According to r2SCAN+rVV10, NiAuGa2Te4 in I-4 has a formation enthalpy of -0.21 eV per atom. According to MACE-MPA-0 (machine-learned potential), Sc₃Ga in Pm3̄m, cubic has a formation enthalpy of -0.32 eV per atom. According to PBEsol, TiWGe₄ in F222, orthorhombic has a formation enthalpy of -0.23 eV per atom. According to r2SCAN+rVV10, romarchite (SnO) has a formation enthalpy of -1.43 eV per atom. When it is measured, the formation enthalpy is -286.8 kJ/mol (tetragonal, 298.15 K).